Fe2Co (Cmmm)
functional: r2SCAN + SOC
magnetic anisotropy constant: 0.35 MJ/m³
magnetic anisotropy energy: 0.025 meV per magnetic atom
magnetic anisotropy field: 0.36 T
magnetic hardness parameter: 0.27
bound on the energy product: 596 kJ/m³
spin magnetisation: 2.46 T
experiment: Fe2Co (phase not stated): saturation magnetisation 2.43 T (298 K, saturation induction, approximate composition)

Ag2InAlO4 (P-3m1), (11-20) surface
functional: r²SCAN
surface energy: 0.77 J/m²

Ta2WSe6 (C2/m)
functional: r2SCAN+rVV10
elastic constant (C44): 33.7 GPa
elastic constant (C55): 39.1 GPa
elastic constant (C66): 23.9 GPa
elastic constant (C15): 19.0 GPa
elastic constant (C25): 3.6 GPa
elastic constant (C35): 32.7 GPa

SrMgH4 (Cmc2_1), (010) slab
functional: r²SCAN
surface energy: 0.39 J/m²